Simulation summary

Within EV93, the (11-20) surface of TlSbTeO6 (space group P312) (10.6 Å film) is found to have a surface electron affinity of 4.36 eV. the monoclinic ordered Sn0.5Ge0.5Te(010) surface (space group Pm) (top layer half a layer of GeTe, then SnTe, from the bulk band edges) was studied in r2SCAN+rVV10, where its surface electron affinity equals 4.19 eV. the monoclinic BaGe2F6(11-1) surface (space group C2/c) (top layer F, then Ge (out of GeF), F (out of GeF), F and Ge, from the bulk band edges) was studied in DFT-r2SCAN, where its surface electron affinity equals 2.08 eV. The (001) surface of Sr2NbN3 (space group C2/c) (ending in N over Sr, from the bulk band edges) was studied in DFT-HSE06, where its surface electron affinity equals 1.47 eV. Within DFT-PBEsol, the trigonal ordered In0.5Ga1.5NAs(11-20) surface (space group P3m1) (slab thickness = 7.2 Å) is found to have a surface electron affinity of 4.37 eV. the triclinic C8H9CoNO6(100) surface (space group P-1) (top layer H (out of CH), then O, H, H, O, H, HN, O, CoH, C (out of CH) and HO, from the bulk band edges) was studied in DFT-HSE06, where its surface electron affinity equals 2.12 eV. Within DFT-r2SCAN, the monoclinic ordered GaP0.4As0.4Sb0.2(100) surface (space group C2) (slab thickness = 8.9 Å) is found to have a surface electron affinity of 3.74 eV. Within DFT-HSE06, the (10-14) surface of GaRuF6 (space group R-3) (ending in F over F and GaRuF2, from the bulk band edges) is found to have a surface electron affinity of 5.58 eV. Within DFT-HSE06, the tetragonal K4AgCl5(100) surface (space group I4) (slab thickness = 14.3 Å) is found to have a surface electron affinity of 1.67 eV. Within DFT-r2SCAN, the hexagonal YGaO3(10-10) surface (space group P63cm) (top layer O, then YGaO, O and YGaO3, from the bulk band edges) is found to have a surface electron affinity of 2.16 eV. the triclinic ordered PbSnS1.5Te0.5(100) surface (space group P-1) (slab thickness = 20.7 Å) was studied in HISS (remark: doubtful: the cells may differ in a second way, such as a distortion that only some of them made, so their differences needn't come from the stated change), where its surface electron affinity equals 4.21 eV. The (100) surface of ThCrS3 (space group Pnma) (7.1 Å film) was studied in DFT-PBEsol (remark: not the ground state), where its surface electron affinity equals 3.89 eV.